Computed values

rhombohedral KSnBr<sub>3</sub> (potassium tin tribromide) (space group R-3); r2SCAN+rVV10; unit-cell volume (hexagonal axes, Z = 6): 1137 Å³
orthorhombic DyAlO<sub>3</sub> (dysprosium orthoaluminate) (space group Pnma); r2SCAN; unit-cell volume: 202.8 Å³; number of formula units Z: 4